PET-OMat-S (machine-learned potential) predicts that PtZn₂Cu (space group Cmmm) has a volume of the unit cell of 111.7 Å³ and a number of atoms in the cell of 8.
optB88-vdW predicts that AgSb₂GaSe₅ (space group P3m1) has a unit cell volume (Z = 1) of 226.5 Å³.
EAM (force field) gives Pd₂Pt (space group P1̄) a cell volume of 87.97 Å³, a number of atoms in the cell of 6 and a volume per atom of 14.66 Å³.
r2SCAN gives CaIrH₃ (space group Pm3̄m) a volume of the unit cell of 48.80 Å³ and a number of atoms in the cell of 5.
rev-vdW-DF2 predicts that SnGeO2 (space group Imma) has a conventional cell volume of 518.8 Å³ and a number of formula units Z of 8.
OFR2 gives BaMgCuAs2 (space group I-4m2) a unit-cell volume of 222.5 Å³ and a number of formula units Z of 2.
r2SCAN gives Si₈C₈H₃ (space group P6₃) a volume of the unit cell (Z = 4) of 791.9 Å³ and a volume per atom of 10.42 Å³.
PBEsol gives V₅Pt₄Ni (space group P4/mmm) a unit cell volume (10 atoms) of 133.7 Å³ and a volume per atom of 13.37 Å³.
PBEsol gives GaAlPBi (space group Pmm2) a unit cell volume (4 atoms) of 101.9 Å³.
r2SCAN predicts that HfTiRu2 (space group Fm-3m) has a unit cell volume of 250.8 Å³ and a number of atoms in the cell of 16.
PBEsol gives FeIr₇ (space group Fm3̄m) a cell volume V (Z = 4) of 440.3 Å³ and a volume per atom of 13.76 Å³.
r2SCAN predicts that ordered Ta₀.₅Nb₀.₅P (space group P4/mmm) has a unit cell volume of 64.56 Å³ and a number of atoms in the cell of 4.
PBE predicts that In₃NPAs (space group Cm) has a conventional cell volume (Z = 2) of 280.5 Å³ and a volume per atom of 23.38 Å³.
PBEsol gives Ga₅AlP₃N₃ (space group Cm) a cell volume (24 atoms) of 362.2 Å³.
PBEsol predicts that TaNbVN₃ (space group P6̄) has a volume of the unit cell of 62.81 Å³ and a number of atoms in the cell of 6.
rVV10 predicts that defect chalcopyrite HgGa₂S₄ has a cell volume V of 326.9 Å³, a number of formula units Z of 2 and a volume per atom of 23.35 Å³.
PET-OMAD-S (machine-learned potential) gives K₂AgRhCl₆ (space group Fm3̄m) a volume of the conventional unit cell of 966.1 Å³, a number of atoms in the cell of 40 and a volume per atom of 24.15 Å³.
r2SCAN predicts that ScFeMo4 (space group C2/m) has a cell volume V (12 atoms) of 190.9 Å³.
r2SCAN predicts that Co3IrAl4 (space group Pmmm) has a unit-cell volume of 95.14 Å³, a number of atoms in the cell of 8 and a volume per atom of 11.89 Å³.
r²SCAN+D4 predicts that Sb₂TeS₅ (space group Cmcm) has a unit-cell volume of 961.3 Å³ and a number of formula units Z of 4.
HSE06 predicts that K₃InH₂F₄ (space group C2/m) has a unit cell volume of 368.9 Å³, a number of atoms in the cell of 20 and a volume per atom of 18.45 Å³.
PBEsol predicts that Ru₂Al₃ (space group I4/mmm) has a conventional cell volume (10 atoms) of 135.2 Å³.
PBE predicts that TiGa₃N₄ (space group Pm3̄m) has a unit-cell volume of 79.60 Å³ and a number of formula units Z of 1.
r2SCAN gives HgCdTe₂ (space group I4̄2d) a volume of the unit cell of 564.8 Å³ and a number of formula units Z of 4.
LDA gives ScAlRu₂ (space group Fm3̄m) a cell volume V (16 atoms) of 227.0 Å³.
AM05 gives BaCu₂O₄ (space group I4₁/a) a unit cell volume (28 atoms) of 371.6 Å³.
PBEsol gives BeHgZn₂S₄ (space group R3m) a unit cell volume (hexagonal axes) of 462.8 Å³, a number of formula units Z of 3 and a volume per atom of 19.28 Å³.
PBEsol predicts that Au₇Pd₂In₂ (space group Immm) has a volume of the conventional unit cell of 392.5 Å³, a number of formula units Z of 2 and a volume per atom of 17.84 Å³.
r²SCAN+U gives CsCoO₃ (space group P6₃/mmc) a unit cell volume of 166.8 Å³ and a number of formula units Z of 2.
MACE-MPA-0 (machine-learned potential) predicts that Hf₂ZrSiO₈ (space group I4̄m2) has a volume of the unit cell of 295.7 Å³ and a number of formula units Z of 2.
PBEsol predicts that half-Heusler MgCuSb has a cell volume (12 atoms) of 234.0 Å³.
r2SCAN gives Sc4PtNi2In (space group R-3m) a cell volume (hexagonal axes) of 429.3 Å³, a number of formula units Z of 3 and a volume per atom of 17.89 Å³.